Within r2SCAN+rVV10, Zr3SeCl7 in No. 156 is found to have an electron mass m* in the basal (ab) plane of 12 mₑ and an effective electron mass in the c direction of 5.7 mₑ.
Within r2SCAN+rVV10, C10H11NOS in No. 2 is found to have an effective mass m_n* for electrons 5° away from the a axis of 1.6 mₑ, an electron effective mass at 5° from the normal to the ac plane of 4.0 mₑ and a conduction-band effective mass at 4° from the normal to the (001) plane of 38 mₑ.
FeGa2Se2S2 in No. 5 was studied in r²SCAN, where its electron effective mass m_e* along the b direction equals 1.9 mₑ, its m_e* at 4° from c equals 2.9 mₑ and its electron effective mass at 4° from the normal to the bc plane equals 5.9 mₑ.
LiBiPd2O4 in No. 129 was studied in r²SCAN, where its electron mass m* in the basal (ab) plane equals 0.45 mₑ and its effective electron mass in the c direction equals 0.56 mₑ.
KFeGaF6 in No. 15 was studied in r2SCAN+U, where its electron effective mass m_e* along the b direction equals 0.57 mₑ, its electron effective mass along a equals 0.58 mₑ and its effective electron mass in the c direction equals 0.68 mₑ.
SrScInBr6 in No. 163 was studied in r2SCAN+rVV10, where its electron mass m* in the basal (ab) plane equals 2.9 mₑ and its effective electron mass in the c direction equals 2.1 mₑ.
K2NaAsO4 in No. 11 was studied in r²SCAN, where its effective mass m_n* for electrons 12° away from the a axis equals 0.46 mₑ, its electron effective mass m_e* along the b direction equals 0.49 mₑ and its conduction-band effective mass at 12° from the normal to the (001) plane equals 0.50 mₑ.
Li3MnF5 in No. 2 was studied in r2SCAN+U, where its effective mass of electrons at an angle of 13° to [101] equals 0.75 mₑ, its electron effective mass at 12° from the b axis equals 0.78 mₑ and its effective mass m_n* for electrons 23° away from the a axis equals 0.87 mₑ.
Within r²SCAN, Ag4SiSe4 in Cm is found to have an electron effective mass m_e* along the b direction of 0.19 mₑ, an electron effective mass at 12° from the normal to the bc plane of 0.23 mₑ and a m_e* at 12° from c of 0.52 mₑ.
Sr2CaSe3 in No. 71 was studied in r2SCAN+rVV10, where its electron effective mass along a equals 0.39 mₑ, its effective electron mass in the c direction equals 0.40 mₑ and its electron effective mass m_e* along the b direction equals 0.41 mₑ.
SrCrIrO6 in No. 149 was studied in r²SCAN, where its electron mass m* in the basal (ab) plane equals 2.2 mₑ.
Within r²SCAN, Li8N2Te in No. 109 is found to have an electron mass m* in the basal (ab) plane of 0.42 mₑ and an effective electron mass in the c direction of 1.2 mₑ.
Within r2SCAN+rVV10, dithiobiurea in No. 15 is found to have an electron effective mass at 18° from the normal to the bc plane of 2.0 mₑ, an electron effective mass m_e* along the b direction of 6.8 mₑ and a m_e* at 18° from c of 7.5 mₑ.
Within r2SCAN+rVV10, K3CuCl5 in No. 72 is found to have an electron effective mass along a of 23 mₑ and an effective electron mass in the c direction of 24 mₑ.
Within r2SCAN+U, LiAc3Mn2O9 in No. 164 is found to have an electron mass m* in the basal (ab) plane of 1.4 mₑ and an effective electron mass in the c direction of 2.0 mₑ.
Within r²SCAN, K2Mg(NH2)4 in No. 14 is found to have an out-of-plane (⊥ ab) electron effective mass m* of 0.45 mₑ, an electron effective mass m_e* along the b direction of 0.46 mₑ and an electron effective mass along a of 0.52 mₑ.
Within r2SCAN+rVV10, C5H5BF4KNO in No. 57 is found to have an effective electron mass in the c direction of 9.8 mₑ and an electron effective mass m_e* along the b direction of 22 mₑ.
Cd(SH)I in No. 31 was studied in r2SCAN+rVV10, where its electron effective mass along a equals 0.25 mₑ, its electron effective mass m_e* along the b direction equals 0.29 mₑ and its effective electron mass in the c direction equals 0.34 mₑ.
Within r²SCAN, Ge2B2O5 in P1 is found to have an effective mass of electrons at an angle of 19° to [1−1−1] of 0.93 mₑ, an effective mass of electrons at an angle of 25° to [01−1] of 1.1 mₑ and an effective mass m_n* for electrons 15° away from the a axis of 5.1 mₑ.
Within r2SCAN+U, alluaudite-like AgNi3(HPO4)2(PO4) is found to have an electron effective mass at 8° from the normal to the bc plane of 12 mₑ.
strontium metavanadate in No. 15 was studied in r²SCAN, where its m_e* at 3° from c equals 1.7 mₑ, its electron effective mass m_e* along the b direction equals 4.7 mₑ and its electron effective mass at 3° from the normal to the bc plane equals 12 mₑ.
Within r²SCAN, Li2Sc2TiS6 in C2/m is found to have an electron effective mass along a of 0.86 mₑ, an electron effective mass m_e* along the b direction of 0.88 mₑ and an out-of-plane (⊥ ab) electron effective mass m* of 1.6 mₑ.
Fr2MgF4 in I4/mmm was studied in r²SCAN, where its electron mass m* in the basal (ab) plane equals 0.39 mₑ and its effective electron mass in the c direction equals 0.37 mₑ.
Ba2PuO5(OH) in No. 1 was studied in r²SCAN, where its effective mass m_n* for electrons 6° away from the a axis equals 12 mₑ and its electron effective mass at 10° from the normal to the ac plane equals 46 mₑ.